Calculated properties

Al4SiC4 in P63mc, interstitial C
functional: DFT-HSE06
remark: further charges may be stable
(+1/0) charge transition level above the VBM: 1.02 eV
(+1/0) charge transition level below the CBM: 0.92 eV
(0/-2) charge transition level above the VBM: 1.20 eV
(0/-2) charge transition level below the CBM: 0.74 eV